DFT results

When Ba2Ga3Sn [Pmm2] is calculated with r²SCAN, the volume of the conventional unit cell (6 atoms) is 182.3 Å³.
We ran r2SCANh on KLi3TiS4 [P-43m] and found that its volume of the conventional unit cell is 228.2 Å³, its number of formula units Z is 1 and its volume per atom is 25.35 Å³.
We ran r2SCAN+D3(BJ) on AlSF [P-1] and found that its volume of the conventional unit cell is 100.4 Å³, its number of formula units Z is 2 and its volume per atom is 16.73 Å³.
When TiPo [P63/mmc] is calculated with HSE06, the volume of the conventional unit cell (Z = 2) is 91.11 Å³.
When AlIn3O4F4 [P3m1] is calculated with PBEsol, the volume of the conventional unit cell (12 atoms) is 171.8 Å³.
We ran r²SCAN on Ba4Nb6O13 [I4/mmm] and found that its volume of the conventional unit cell is 656.4 Å³ and its number of formula units Z is 2.
We ran r²SCAN on Li5ReN4 [Pmmn] and found that its volume of the conventional unit cell (20 atoms) is 214.8 Å³.
When RbBa4CuTa2Nb4O20 [Pm] is calculated with r²SCAN, the volume of the conventional unit cell (Z = 1) is 493.4 Å³ and the volume per atom is 15.42 Å³.
We ran r²SCAN on MnTi3Se6 [R-3] and found that its volume of the conventional unit cell (hexagonal axes, Z = 3) is 633.9 Å³.
We ran LC-ωPBE on SrCa2SnO [P4/mmm] and found that its volume of the conventional unit cell is 119.6 Å³ and its number of atoms in the cell is 5.
We ran r²SCAN on In3BP4 [P-4m2] and found that its volume of the conventional unit cell is 173.8 Å³ and its number of atoms in the cell is 8.
When Mg2Mn2CrO8 [Cm] is calculated with r2SCAN+U, the volume of the conventional unit cell (Z = 2) is 280.5 Å³.
We ran r²SCAN on Ni4B3 [C2/c] and found that its volume of the conventional unit cell (Z = 4) is 233.5 Å³.
When KPb2C2O6F [P63/mmc] is calculated with r2SCAN+D3(BJ), the volume of the conventional unit cell is 333.9 Å³ and the number of atoms in the cell is 24.
When MoSn3Se8 [P3m1] is calculated with rev-vdW-DF2, the volume of the conventional unit cell is 299.8 Å³ and the number of atoms in the cell is 12.
When CsLuCdTe3 [Cmcm] is calculated with r2SCAN+rVV10, the volume of the conventional unit cell (Z = 4) is 865.9 Å³ and the volume per atom is 36.08 Å³.